r2SCAN meta-GGA predicts that SrN (space group C2/m) (at 300 K) has a phonon frequency at which cumulative κ_lat reaches 50% of the total of 54 cm-1 and a phonon frequency at which cumulative κ_lat reaches 90% of the total of 132 cm-1.
r2SCAN meta-GGA predicts that tetragonal YTi2Pt2 (space group No. 139) has a Bader volume averaged over Y sites of 16.6 Å3, a Bader volume averaged over Ti sites of 10.9 Å3 and a Bader volume averaged over Pt sites of 30.3 Å3.
r2SCAN+D3(BJ) gives rhombohedral Ba3La4O9 (space group No. 146) a calculated energy band gap of 3.33 eV.
SevenNet-0 (machine-learned potential) predicts that tetragonal EuCo4P3 (space group No. 123) has a second-order elastic constant C44 of 28.82 GPa, a νH of 0.343, a longitudinal sound velocity vl (polycrystalline) of 4.795 km s⁻¹, a polycrystalline transverse sound velocity of 2.343 km s⁻¹ and a θD from elastic constants of 322.9 K.